First-principles data

compound	theory	remark	base-10 logarithm of the compensating charge per cubic centimeter
Tl-doped SnS (10^18.53 cm⁻³) grown at 400 °C with an anion share of 1	VASP (PBEsol with hybrid band edges)	an upper limit	12
1700 °C-grown diamond (C) B-doped to 10^19.9 cm⁻³	HSE (25% exact exchange, 33% in cubic BN) defect energies in mass action	an upper limit	12
GaAs–AlAs alloy (40% AlAs) with carbon doping of 10^16.1 cm⁻³, grown at 500 °C (anion share 0.2, hydrogen pressure 10^−1 bar) and post-annealed at 400 °C	our DFT code (r2SCAN)	an upper limit	12
P-doped ZnTe (10^17.9 cm⁻³) grown at 475 °C with an anion share of 0.45	our DFT code (r2SCAN)	an upper limit	12